DFT results

With PET-OMAD-S (machine-learned potential), we obtain for rock-salt CaSe (Fm-3m) a unit cell volume (Z = 4) of 202.0 Å³.
Calculations on monoclinic Sn₂Si₄C₅Ge (#6) with PET-MAD-S 1.6 (machine-learned potential) yield a unit cell volume (Z = 1) of 163.0 Å³.